At the r²SCAN+rVV10 level, amorphous Si₀.₃₆Se₀.₃₆Ge₀.₂₈ (remark: a learned potential made the glass; this method failed its lab check; its conductivities tend to be low) shows a κAF at 100 K of 0.194 W m⁻¹ K⁻¹, a κAF at 150 K of 0.216 W m⁻¹ K⁻¹, a κAF at 200 K of 0.226 W m⁻¹ K⁻¹, a κAF at 250 K of 0.232 W m⁻¹ K⁻¹, a κAF at 400 K of 0.239 W m⁻¹ K⁻¹ and a κAF at 500 K of 0.241 W m⁻¹ K⁻¹.
According to r²SCAN+rVV10, amorphous Te₀.₅₃Ge₀.₃₉Sn₀.₀₈ (remark: a learned potential made the glass; this method failed its lab check; its conductivities tend to be low) has a κAF at 100 K of 0.152 W m⁻¹ K⁻¹, a κAF at 150 K of 0.158 W m⁻¹ K⁻¹, a κAF at 200 K of 0.161 W m⁻¹ K⁻¹, a κAF at 250 K of 0.162 W m⁻¹ K⁻¹, a κAF at 400 K of 0.163 W m⁻¹ K⁻¹ and a κAF at 500 K of 0.164 W m⁻¹ K⁻¹.
At the r²SCAN+rVV10 level, amorphous As32Te42Se26 (remark: a learned potential made the glass; this method failed its lab check; its conductivities tend to be low) shows a κAF at 100 K of 0.123 W m⁻¹ K⁻¹, a κAF at 150 K of 0.128 W m⁻¹ K⁻¹, a κAF at 200 K of 0.129 W m⁻¹ K⁻¹, a κAF at 250 K of 0.130 W m⁻¹ K⁻¹, a κAF at 400 K of 0.131 W m⁻¹ K⁻¹ and a κAF at 500 K of 0.132 W m⁻¹ K⁻¹.
According to r²SCAN+rVV10, amorphous Sb35Ge7S50Se8 (remark: a learned potential made the glass; this method failed its lab check; its conductivities tend to be low) has a κAF at 600 K of 0.180 W m⁻¹ K⁻¹.
At the r²SCAN+rVV10 level, amorphous silicon magnesium oxynitride (Si₀.₈₇Mg₀.₁₃O₀.₆₀₉N₀.₈₄₁) (remark: a learned potential made the glass; this method failed its lab check; its conductivities tend to be low) shows a κAF at 100 K of 0.473 W m⁻¹ K⁻¹, a κAF at 150 K of 0.737 W m⁻¹ K⁻¹, a κAF at 200 K of 0.935 W m⁻¹ K⁻¹, a κAF at 250 K of 1.08 W m⁻¹ K⁻¹, a κAF at 400 K of 1.34 W m⁻¹ K⁻¹ and a κAF at 500 K of 1.44 W m⁻¹ K⁻¹.
According to r²SCAN+rVV10, amorphous La₀.₅Pb₀.₁₉Hf₀.₁₇Bi₀.₁₄O₁.₄₉ (remark: a learned potential made the glass; this method failed its lab check; its conductivities tend to be low) has a κAF at 600 K of 0.662 W m⁻¹ K⁻¹.
According to r²SCAN+rVV10, amorphous Ta₀.₃₁Ti₀.₃₁Si₀.₁₇Te₀.₂₁O₂.₁₆ (remark: a learned potential made the glass; this method failed its lab check; its conductivities tend to be low) has a κAF at 100 K of 0.338 W m⁻¹ K⁻¹, a κAF at 150 K of 0.461 W m⁻¹ K⁻¹, a κAF at 200 K of 0.549 W m⁻¹ K⁻¹, a κAF at 250 K of 0.615 W m⁻¹ K⁻¹, a κAF at 400 K of 0.729 W m⁻¹ K⁻¹ and a κAF at 500 K of 0.768 W m⁻¹ K⁻¹.
At the r²SCAN+rVV10 level, amorphous Se₀.₅₁Te₀.₃₁Sb₀.₁₈ (remark: a learned potential made the glass; this method failed its lab check; its conductivities tend to be low) shows a κAF at 600 K of 0.155 W m⁻¹ K⁻¹.
According to r²SCAN+rVV10, amorphous SiGeOx (Si:Ge = 56:44) (remark: a learned potential made the glass; the cells have voids; this method failed its lab check; its conductivities tend to be low) has a κAF at 600 K of 0.799 W m⁻¹ K⁻¹.
At the r²SCAN+rVV10 level, amorphous silicon magnesium barium aluminum oxynitride (Si₀.₆₂Mg₀.₁₇Ba₀.₁₁Al₀.₁O₁.₂₁₅N₀.₃₀₄) (remark: a learned potential made the glass; this method failed its lab check; its conductivities tend to be low) shows a κAF at 600 K of 1.06 W m⁻¹ K⁻¹.
According to r²SCAN+rVV10, amorphous Sb₀.₅₃Se₀.₃₃Ge₀.₁₄ (remark: a learned potential made the glass; this method failed its lab check; its conductivities tend to be low) has a κAF at 600 K of 0.159 W m⁻¹ K⁻¹.
According to r²SCAN+rVV10, amorphous Ta₀.₅₇Hf₀.₂₉Al₀.₁₄O₂.₂₁ (remark: a learned potential made the glass; this method failed its lab check; its conductivities tend to be low) has a κAF at 600 K of 0.847 W m⁻¹ K⁻¹.